At the r2SCAN level, Li₃AlGeO₅ (No. 33) (remark: signs depend on the cell's orientation) shows a 33 component of the linear electro-optic tensor r of 1.85 pm/V, a 42 component of the linear electro-optic tensor r of -0.65 pm/V, a 23 component of the linear electro-optic tensor r of -0.45 pm/V, a 51 component of the linear electro-optic tensor r of -0.44 pm/V and a 13 component of the linear electro-optic tensor r of -0.33 pm/V.
According to HSE06, HAsO3 (P21/c) has a computed band gap Eg of 5.76 eV.
According to r2SCAN, PtP₂O₇ (No. 14) (at a temperature of 600 K) has a third-order force as a percentage of the second-order force for classical thermal displacements of 18, a percentage share of four-phonon interactions in the scattering of heat-conducting phonons of 27 and a percent of lattice heat conduction due to interband phonon tunneling of 17.
At the r2SCAN+rVV10 with HSE06 band edges level, the zinc metastannate (112̄0)/copper indium sulfide (110) heterointerface shows a valence-band offset (ZnSnO₃ minus CuInS₂) of -1.75 eV and a conduction-band offset (ZnSnO₃ minus CuInS₂) of 0.210 eV.
According to r2SCAN, CrB₄ (No. 58) (at a temperature of 600 K) has a third-order force as a percentage of the second-order force for classical thermal displacements of 18, a percentage share of four-phonon interactions in the scattering of heat-conducting phonons of 6 and a percent of lattice heat conduction due to interband phonon tunneling of 1.
At the r2SCAN level, Zr₃TiN (No. 12) shows an electron occupation of the 4d subshell per zirconium atom of 3.0, an occupied Zr 4d band center relative to the Fermi level of -1.41 eV, an electron occupation of the 3d subshell per titanium atom of 2.7, an occupied Ti 3d band center relative to the Fermi level of -1.51 eV, an electron occupation of the 2p subshell per nitrogen atom of 4.1 and an occupied N 2p band center relative to the Fermi level of -5.08 eV.
At the r2SCAN+U level, weberite-type Ag₂NiGaF₇ shows an electron occupation of the 4d subshell per silver atom of 10, a centre of gravity of the occupied Ag 4d states with respect to the top of the valence band of -0.91 eV, an electron occupation of the 3d subshell per nickel atom of 8.1, a centre of gravity of the occupied Ni 3d states with respect to the top of the valence band of -2.49 eV, an electron occupation of the 4s subshell per gallium atom of 0.4 and a centre of gravity of the occupied Ga 4s states with respect to the top of the valence band of -7.69 eV.
At the HSE06 level, MnC₁₀O₂N₈H₈ (No. 2) shows a computed minimum direct energy gap of 2.59 eV.
According to r2SCAN+rVV10, HoRh(110) on lead selenide (100) has a shortest distance across the interface of 2.56 Å.
At the r2SCAN+U level, NiTaO4 (I41md) (at 600 K) shows an ω at 50% κph accumulation of 66 cm-1 and an ω at 90% κph accumulation of 263 cm-1.
According to r2SCAN+rVV10, Y₂BiO₅ (No. 2) has a computed minimum direct energy gap of 1.42 eV.
At the r2SCAN+rVV10 level, VSbS₄ (No. 12) shows an electron effective mass m* (in-plane) of 0.76 mₑ, an electron DOS effective mass of 2.6 mₑ, a NC (300 K) of 1e+20 cm^-3, an energy offset of the next same-spin conduction band of 0.20 eV, a hole effective mass mh* of 1.7 mₑ and an in-plane hole effective mass of 1.2 mₑ.
At the r2SCAN shifted to the HSE06 gap + SOC level, Cs₄Hg₂PbSn (No. 38) shows a n (E ∥ a, λ = 589 nm) of 3.23, a b-axis refractive index at 589 nm of 2.52 and a refractive index n in the crystallographic c direction at λ = 589 nm of 3.86.
At the PBEsol level, SrCa₂Cd₃O₆ (No. 12) shows an electron band mass of 0.27 mₑ.
According to r2SCAN, Y₂BiH₃ (No. 12) has an average net Bader charge per Y atom of 1.81 e, an average net Bader charge per Bi atom of -1.52 e and an average net Bader charge per H atom of -0.70 e.
At the HSE06 level, Rb2MnHCl6 (I4/mmm) shows a max abs(m) in Mn atomic spheres of 3.73 μ_B.